[r2SCAN meta-GGA] (101)-oriented chalcopyrite AgGaS2 surface in I-42d, Ag-terminated, with S beneath, from the bulk band edges: VBM depth below vacuum = 5.76 eV
[r2SCAN meta-GGA] Pu2Ni4GaSi3 in P-4m2: Ga 4s orbital occupancy per atom = 1.1, occupied Ga 4s band centre relative to E_F = -6.85 eV, Ga 4p orbital occupancy per atom = 2.2, occupied Ga 4p band centre relative to E_F = -3.43 eV, Si 3p orbital occupancy per atom = 2.8, occupied Si 3p band centre relative to E_F = -3.34 eV
[r2SCAN meta-GGA] MnNi5Te in P4/mmm: average Bader volume per Mn atom = 10.2 Å3, average Bader volume per Ni atom = 12.1 Å3, average Bader volume per Te atom = 21.9 Å3
[r2SCAN meta-GGA] Y2Cu2Sn in Cmmm: bulk elastic modulus = 79 GPa
[r²SCAN+rVV10] Ga3GeSbAs2 in Imm2: atomic volume = 24.1 Å3/atom
[r²SCAN+rVV10] EuSnI4 in P2/m: atomic volume = 42.1 Å3/atom
[WC] BaAg2Ge2 in I4/mmm: density of states within about 0.4 eV of the Fermi energy = 0.371 states/eV per atom
[r2SCAN meta-GGA] Y(SeO3)Cl in Pnma: calculated min. direct gap = 5.06 eV